Computed values

CoNi2Ag3 (Cm) by DFT (PBEsol) → volume of the conventional unit cell 165.3 Å³, number of atoms in the cell 12
NiAs-type TiSe (P63/mmc) by PET-MAD-S 1.6 (machine-learned potential) → volume of the conventional unit cell 69.04 Å³, number of atoms in the cell 4, volume per atom 17.26 Å³
B2 RbCl by r²SCAN+rVV10 → volume of the conventional unit cell 58.68 Å³, number of atoms in the cell 2, volume per atom 29.34 Å³
W12RhSc11O48 (P2/m) by r²SCAN+U → volume of the conventional unit cell 838.1 Å³, number of atoms in the cell 72, volume per atom 11.64 Å³
AlAs (P42/mnm) by PET-OMAD-S (machine-learned potential) → volume of the conventional unit cell 192.0 Å³, number of atoms in the cell 8
InBa2SbSe5 (Cmc21) by HSE06 hybrid DFT → volume of the conventional unit cell 1097 Å³, number of formula units Z 4, volume per atom 30.47 Å³
MoCs2O3 (Cmcm) by r²SCAN+U → volume of the conventional unit cell (Z = 4) 491.5 Å³, volume per atom 20.48 Å³
Hg2Co7La (R3m) by r2SCAN meta-GGA → volume of the conventional unit cell (hexagonal axes, 30 atoms) 460.2 Å³